r2SCAN+SOC gives Sc2CoNi3 (space group R-3m) an orbital moment μL of Co for spins parallel to the c axis of 0.082 μ_B, an orbital moment μL of Ni for spins parallel to the c axis of 0.014 μ_B, an orbital moment of Sc for a-axis magnetisation of -0.004 μ_B, an orbital moment of Co for a-axis magnetisation of 0.075 μ_B and an orbital moment of Ni for a-axis magnetisation of 0.017 μ_B.

HSEsol gives orthorhombic TaWV₂S₈ (space group Pmm2, no. 25) (+2.4% equibiaxial strain in (010)) a max. atomic spin moment ms of 1.499 μ_B.

r2SCAN predicts that hexagonal MgFe₆Sn₆ (space group P6/mmm, no. 191) has an imaginary part of the dielectric constant due to interband transitions at 0.5 eV of 58, an imaginary part of the dielectric constant due to interband transitions at 0.75 eV of 42, an imaginary part of the dielectric constant due to interband transitions at 1 eV of 40, an imaginary part of the dielectric constant due to interband transitions at 1.25 eV of 38, an imaginary part of the dielectric constant due to interband transitions at 1.5 eV of 27 and an imaginary part of the dielectric constant due to interband transitions at 2 eV of 23.

r2SCAN+rVV10 gives monoclinic La₆BiAs₃P₂ (space group C2/m, no. 12) a closest La–As contact distance of 3.02 angstrom, a closest La–P contact distance of 3.03 angstrom and a closest La–Bi contact distance of 3.20 angstrom.

r2SCAN predicts that monoclinic LiYbW₂O₈ (space group P2/c, no. 13) has a maximum integrated spin magnetization within an atomic sphere of 0.94 μ_B.

r2SCAN+rVV10 gives rhombohedral Cs₂K₂HgBi₂ (space group R3̄m, no. 166) a heat of formation of -0.49 eV atom⁻¹.

HSE06+SOC gives tetragonal aurous chloride (space group I4₁/amd, no. 141) an a-axis Seebeck coefficient αa (undoped, T = 900 K) of -865 uV/K and an undoped c-axis Seebeck coefficient at 900 K of -282 uV/K.

r2SCAN gives orthorhombic La₃GdO₄Cl₄ (space group Pmm2, no. 25) a calculated electronic band gap of 4.51 eV.

DD-RSH-CAM predicts that a N vacancy (VN) in monoclinic C₁₈H₁₈Br₂N₂ (space group P2₁/c, no. 14) has a donor level (+1/0) above Ev of 1.77 eV, a donor level (+1/0) below Ec of 3.98 eV, an acceptor level (0/−1) above Ev of 5.25 eV and an acceptor level (0/−1) below Ec of 0.50 eV.

r2SCAN gives monoclinic Co₂Pd₅Pt₄ (space group P2/m, no. 10) a density of states at the Fermi level of 0.94 per eV per atom.

HISS+SOC gives orthorhombic Ba₆NaCd₂In₃ (space group Immm, no. 71) (-1% equibiaxial strain in (010)) a calculated electronic band gap of 0.00 eV.

r2SCAN gives tetragonal Y₄Mg₃Pt (space group P4/mmm, no. 123) a mean Bader charge on yttrium atoms of 1.19 e, a mean Bader charge on magnesium atoms of -0.77 e and a mean Bader charge on platinum atoms of -2.46 e.